Simulation summary

formula & space group & system & method & result \\
\hline
film of SiO2 (001) [P41212] on C (100) [Fd-3m] & - & - & r2SCAN+rVV10 & work of separation 3.28 J/m²; shortest distance across 1.40 Å; interface dipole 1.15 eV \\
Sr2NiCuN & P4/mmm & - & r2SCAN meta-GGA & field gradient Vzz (N) -1.37 ×10²¹ V/m²; field gradient's asymmetry (N) 0.00; quadrupole coupling size (N) 0.678 MHz; highest NQR line (N) 0.509 MHz \\
LuNi2P2 & P-3m1 & - & GGA-PBEsol & formation energy -0.98 eV per atom \\
SrCuH3 & Cmc21 & - & r2SCAN meta-GGA & field gradient Vzz (Sr) 3.91 ×10²¹ V/m²; field gradient's asymmetry (Sr) 0.15; quadrupole coupling size (Sr) 28.8 MHz; highest NQR line (Sr) 4.79 MHz; field gradient Vzz (Cu) 0.97 ×10²¹ V/m²; field gradient's asymmetry (Cu) 0.61 \\
Mo2Co & I4/mcm & - & PBEsol+DMFT & largest lasting moment of a d shell in the paramagnet 0.121 μB; largest instantaneous moment of a d shell 1.786 μB; mass enhancement of the quasiparticles 1.215 \\
Ba2InO3F & P4/nmm & - & r2SCAN meta-GGA & nearest neighbours (In–O) 2.11 Å; nearest neighbours (Ba–O) 2.56 Å; nearest neighbours (In–F) 2.67 Å \\
HgZnBe2Te4 & Pmm2 & carriers: both & HSE06 hybrid DFT & least vertical distance from the electrons' band to the next, near its edge, in HSE06, up to 5 eV 0.37 eV; hole mass in HSE06, in the lightest direction 0.27 mₑ; hole mass in HSE06, in the heaviest direction 0.49 mₑ; assured density-of-states mass of the holes in HSE06 0.31 mₑ; complexity factor of the holes in HSE06 0.8; assured complexity factor of the holes in HSE06 0.8 \\
SrMgPd & P4/nmm & - & r2SCAN meta-GGA & plasma frequency 3.66 eV; rms Fermi velocity 6.06 ×10⁵ m/s; resistivity times mean free path 23.8 ×10⁻¹⁶ Ω m²; lowest plasma frequency 2.40 eV; highest plasma frequency 4.15 eV; resistivity times mean free path along best axis 19.6 ×10⁻¹⁶ Ω m² \\